Simulation summary

La₂NiRu in P2₁/m, no. 11 / r²SCAN / average QTAIM charge of La 1.14 e / average QTAIM charge of Ni -0.93 e / average QTAIM charge of Ru -1.36 e
Y₄PdSe₃ in Cmmm, no. 65 / r²SCAN / colour parameter L* 62 / CIE 1976 a* coordinate 1 / CIELAB b* 3 / chroma (C*_ab) 3
pre-perovskite PbTiO₃, thallium substituting for lead (Tl_Pb), growth conditions most conducive to defect formation / r2SCAN with HSE06 band edges / energy of defect formation with the Fermi level at the gap centre 0.28 eV
Ti₂Rh₃ in I4/mmm, no. 139 / r²SCAN / reflectance trough wavelength 660 nm / reflectivity at the dip 47 %
Sn6SSeTe4 in Cm / PET-MAD-S 1.6 (machine-learned potential) / compression modulus 29 GPa
Mg₂V₃O₈ in P6₃mc, no. 186 / r2SCAN+U / Curie transition temperature 50 K / molecular-field ordering temperature 114 K / Θ_CW 114 K / energy span of the magnon dispersion 88 meV / quadratic spin-wave dispersion coefficient 48 meV Å² / exchange stiffness parameter 0.42 pJ/m
Sc4SiTe3 in P2/c / r2SCAN+rVV10 / calculated E_g 0.00 eV
LiCu₃MnSe₄ in P4̄3m, no. 215 / r²SCAN / colour parameter L* 50 / CIE 1976 a* coordinate -4 / CIELAB b* -9 / chroma (C*_ab) 10
NiAs-type BaO in P6₃/mmc, no. 194, (101̄0) slab, terminated by Ba over 2 O / r²SCAN / E_surf 0.70 J m-2
CsAg2NbCl8 in P-1 / r2SCAN + SOC / r2SCAN-calculated gap including spin-orbit effects 0.38 eV
PdSn in P6₃/mmc, no. 194, (101̄0) slab, t_film = 10.6 Å / GGA-PBEsol / E_vac − E_F 4.38 eV
SO₂ in P2₁2₁2₁, no. 19, at 4 GPa / B3LYP / calculated E_g 3.97 eV
Pt₂Fe₇ in P3̄1m, no. 162 / PBEsol+DMFT / largest long-lived d-shell local moment in the paramagnetic state 2.231 Bohr magnetons / largest instantaneous d-electron local moment 2.620 Bohr magnetons
InSbS in C2/m, no. 12, (401̄) slab, terminated by Sb over In, from the bulk band edges / HSE / surface ionisation energy 5.35 eV
Ba2Sr3Al5Ge in P-6m2 / r²SCAN / R(450 nm) 46 % / R(550 nm) 53 % / R(633 nm) 52 % / R(650 nm) 51 %
SrCo₂NiF₈ in P2/m, no. 10 / HISS (remark: not the ground state) / total magnetic moment per atom 0.67 μB per atom